Simulation summary

Li3ScSb2 [P-3m1, trigonal], element: Sb by PBEsol, harmonic -> root-mean-square displacement of Sb along one axis at 298 K by PBEsol 0.094 Å